CH4N2Te (P2_1/c) | r2SCAN+D3(BJ) | conventional cell volume (32 atoms) 458.7 Å³ | volume per atom 14.34 Å³
PbHg2CdF6 (P4/nmm) | r2SCAN meta-GGA | cell volume 325.2 Å³ | number of formula units Z 2
Au4SbPBi2 (I-4) | DFT (PBEsol) | volume of the unit cell 395.0 Å³ | number of formula units Z 2
AgInGeO4 (I-4) | r2SCAN meta-GGA | unit cell volume (14 atoms) 230.1 Å³
Y3Ni2Ag3 (P-62m) | r2SCAN meta-GGA | unit cell volume (Z = 1) 162.4 Å³ | volume per atom 20.30 Å³
Cs2Ag2ZrS4 (C222) | r2SCAN meta-GGA | unit-cell volume 532.0 Å³ | number of formula units Z 2
FeCo2Pd2Pt (Amm2) | r2SCAN meta-GGA | unit cell volume (12 atoms) 160.8 Å³
Ca7SnTe8F48 (R3m) | r2SCAN0 | cell volume (hexagonal axes, 192 atoms) 3694 Å³
ScTaAl2 (Pmmm) | r2SCAN meta-GGA | unit cell volume 70.88 Å³ | number of formula units Z 1
LaNiSb (P6_3/mmc) | PET-OMat-S (machine-learned potential) | volume of the conventional unit cell 142.9 Å³ | number of formula units Z 2
Y4SiGeTe2 (Cmmm) | DFT (PBEsol) | volume of the unit cell 417.7 Å³ | number of formula units Z 2
V3BC2 (C2) | r2SCAN meta-GGA | unit-cell volume (Z = 24) 1342 Å³
Ti2NiCu (P2_1/m) | EAM (force field) | conventional cell volume 116.4 Å³ | number of formula units Z 2 | volume per atom 14.55 Å³
SrPdSi3 (I4mm) | OFR2 | cell volume 184.1 Å³ | number of formula units Z 2
ZrCuSiAs (P4/nmm) | r2SCAN meta-GGA | volume of the conventional unit cell 129.1 Å³ | number of atoms in the cell 8
orthorhombic MgSiN2 (Pna21) | r2SCAN meta-GGA | volume of the unit cell 169.2 Å³ | number of formula units Z 4
Si3As4O12 (P1) | r2SCAN+rVV10 | conventional cell volume (Z = 1) 272.1 Å³
Li2CaGa (Fm-3m) | DFT (PBEsol) | unit-cell volume 308.3 Å³ | number of formula units Z 4
TiMnPb (P6_3/mmc) | DFT (PBEsol) (remark: doubtful) | cell volume V (Z = 2) 103.1 Å³ | volume per atom 17.18 Å³
LaB2C2 (P4/mbm) | DFT (PBE) | cell volume V (Z = 2) 116.2 Å³ | volume per atom 11.62 Å³
Hg4TeSe3 (Pm) | r2SCAN+D3(BJ) | conventional cell volume 232.8 Å³ | number of formula units Z 1 | volume per atom 29.10 Å³
TlPbBr3 (Pnma) | HSE06 hybrid DFT | cell volume (20 atoms) 700.4 Å³
SnZrBr6 (R-3) | DFT (PBEsol) | volume of the conventional unit cell (hexagonal axes, 24 atoms) 751.7 Å³
Ta2WV2C5 (P3m1) | optPBE-vdW | conventional cell volume 106.3 Å³ | number of formula units Z 1